BaAu₂O₄ (101)/Y₂Si₂O₇ (110) junction
functional: r2SCAN+rVV10 with HSE06 band edges
valence band offset (BaAu₂O₄ relative to Y₂Si₂O₇): 0.19 eV
conduction band offset (BaAu₂O₄ relative to Y₂Si₂O₇): -3.43 eV

manganese germanide Mn₅Ge (Cmmm, No. 65), (010) surface plane, Ge-terminated, with Mn beneath
functional: r2SCAN meta-GGA
E_vac − EF: 4.1 eV

Ba4Cu3Au (Pmm2)
functional: r2SCAN meta-GGA
ε2^inter(0.5 eV): 30
ε2^inter(0.75 eV): 33
ε2^inter(1 eV): 28
ε2^inter(1.25 eV): 20
ε2^inter(1.5 eV): 17
ε2^inter(2 eV): 10

V₂GaO₄F (C2/m, No. 12), temperature: 300
functional: Boltzmann equation in PET-OMat, on a structure that the potential relaxed and DFT didn't
mean ratio of phonon linewidth to phonon frequency at room temperature from the Boltzmann equation with MLIP force constants: 1.29 %
fractional contribution of the wave-like channel to κph at room temperature from the BTE using a machine-learning potential (MLP): 2.66 %
MLIP-BTE ratio of four-phonon to total scattering for heat-conducting modes at room temperature: 5.1 %
mean free path above which phonons carry half of the heat at room temperature (Boltzmann transport, machine-learned potential): 32.2 nm